Simulation summary

When Bi2SeS2 in Pnma is calculated with r²SCAN's bands fitted to HSE06's (with spin-orbit coupling), the HSE06 band gap of the underlying bands, including spin–orbit coupling is 1.24 eV.
When Tl2MgSiTe4 in I-42m, tetragonal is calculated with r²SCAN's bands fitted to HSE06's (with spin-orbit coupling), the HSE06 band gap of the underlying bands, including spin–orbit coupling is 0.90 eV.
We ran r²SCAN's bands fitted to HSE06's (with spin-orbit coupling) on Cd2Zn2TeSe3 in C2 and found that its HSE06 band gap of the underlying bands, including spin–orbit coupling is 1.63 eV.